First-principles data

r2SCAN predicts that Na2K2GeO4 (space group No. 12) has a frequency of the lowest Γ-point optical mode (negative values denote imaginary frequencies) of -181.1 cm-1.
GAM gives Ni2As (space group No. 225) a frequency of the lowest Γ-point optical mode (negative values denote imaginary frequencies) of 191.7 cm-1.